KBOS (space group Ima2) was studied in r2SCAN+rVV10, where its total spin moment equals 0.00 μB/formula unit.
Within r2SCAN, intermetallic Mn13Fe2 (space group C2/m) (remark: the magnetic order is undecided) is found to have a magnetic moment of 0.00 μB/formula unit.
Within r2SCAN+rVV10, nickel indium sulfide (Ni3In2S2) (space group R-3m) is found to have a magnetic moment of 0.00 μB per formula unit.
KNaTeOF6 (space group P21/c) was studied in r2SCAN, where its net magnetic moment equals 0.00 μB/formula unit.
intermetallic EuZnIn (space group Pnma) was studied in r2SCAN, where its total magnetic moment equals 0.00 μB per formula unit.
potassium zirconium phosphide (K2ZrP2) (space group Ibam) was studied in r2SCAN+rVV10, where its magnetic moment equals 0.00 μB per formula unit.
Within PBE, NaLiSi (space group P4/nmm) is found to have a magnetic moment of 0.00 μB/formula unit.
Within HSE06, MnFe7 (space group I4/mmm) is found to have a magnetic moment per formula unit of 22.80 μB.
Within r2SCAN, aluminum niobium oxide (AlNb3O6) (space group R-3c) is found to have a net moment m per formula unit of 0.00 μ_B.
Within r2SCAN+rVV10, lanthanum rhodium chloride (La2Rh2Cl) (space group P-6m2) is found to have a net moment of 0.00 μB/formula unit.
Ga8Te12S3 (space group C2/c) was studied in r2SCAN+rVV10, where its magnetic moment equals 0.00 μB/formula unit.
yttrium gold indium selenide (YAu2InSe5) (space group P-1) was studied in r2SCAN+rVV10, where its total magnetic moment equals 0.00 μB/formula unit.